{"compound": "Fr2MoCl6", "space_group": "Fm-3m", "method": "r2SCAN+U+rVV10", "unit cell volume [Å³]": 1109, "number of formula units Z": 4}
{"compound": "Ag2MnSiSe4", "space_group": "I-4", "method": "PET-OMat-S (machine-learned potential)", "unit cell volume (16 atoms) [Å³]": 404.5, "volume per atom [Å³]": 25.28}
{"compound": "monoclinic ZnTi5N6", "space_group": "No. 12", "method": "r2SCAN+rVV10", "cell volume [Å³]": 227.8, "number of atoms in the cell": 24}
{"compound": "orthorhombic In5AlP6", "space_group": "No. 71", "method": "PET-OMat-S (machine-learned potential)", "unit cell volume (24 atoms) [Å³]": 509.3}
{"compound": "AgCoF5", "space_group": "C2/c", "method": "r2SCAN+U", "unit-cell volume (28 atoms) [Å³]": 383.3}
{"compound": "KInBr3", "space_group": "R-3", "method": "SevenNet-l3i5 (machine-learned potential)", "unit-cell volume (hexagonal axes) [Å³]": 1127, "number of atoms in the cell": 30, "volume per atom [Å³]": 37.58}
{"compound": "orthorhombic HfAu4Al", "space_group": "No. 65", "method": "PET-MAD-S 1.6 (machine-learned potential)", "unit cell volume [Å³]": 210.1, "number of formula units Z": 2}
{"compound": "orthorhombic Gd2SbO2", "space_group": "No. 64", "method": "r²SCAN", "conventional cell volume (40 atoms) [Å³]": 822.8}
{"compound": "orthorhombic SrMgIn4Pd2", "space_group": "No. 71", "method": "r²SCAN", "conventional cell volume (Z = 2) [Å³]": 369.7}
{"compound": "α-cristobalite SiO2", "space_group": "No. 92", "method": "DFT-LDA", "cell volume [Å³]": 167.5, "number of atoms in the cell": 12, "volume per atom [Å³]": 13.95}
{"compound": "trigonal NaScSe2", "space_group": "No. 164", "method": "MS2", "unit cell volume [Å³]": 92.58, "number of atoms in the cell": 4}
{"compound": "monoclinic PbPoO3", "space_group": "No. 9", "method": "r²SCAN", "cell volume V [Å³]": 335.0, "number of atoms in the cell": 20}
{"compound": "rhombohedral Li2SnI6", "space_group": "No. 148", "method": "PET-OMAD-S+D3(BJ) (machine-learned potential)", "unit cell volume (hexagonal axes) [Å³]": 816.3, "number of formula units Z": 3}
{"compound": "trigonal AgAsTeO6", "space_group": "No. 163", "method": "r²SCAN", "volume of the unit cell (Z = 2) [Å³]": 231.7}
{"compound": "tetragonal HfPt2Au", "space_group": "No. 123", "method": "DFT-LDA", "volume of the conventional unit cell (4 atoms) [Å³]": 64.53}
{"compound": "α-CsCl", "method": "AM05", "cell volume [Å³]": 71.86, "number of formula units Z": 1}